First-principles data

Ba5Sb4 (#64) by r²SCAN+SOC (remark: The undoped crystal's own electrons and holes change the coefficient by 10 μV/K or more up to 10¹⁹ per cm³ at 600 K and up to 10²⁰ at 900 K, and the second set's often at heavier doping and lower temperature too. Those values hang on the gap, and on giving electrons and holes the same relaxation time. r2SCAN usually makes a gap too narrow. HSE06 gives these bands a gap of 0.69 eV) => intrinsic σ/τ along c at room temperature 0.0012 ×10¹⁸ per Ω m s, intrinsic σ/τ along c at 600 K 0.25 ×10¹⁸ per Ω m s, intrinsic σ/τ along c at 900 K 1.5 ×10¹⁸ per Ω m s
Ni3C (R-3c) by DFT-r2SCAN => C11 302 GPa, C12 184 GPa, C13 169 GPa, C33 304 GPa, C44 95.3 GPa, C14 -22.8 GPa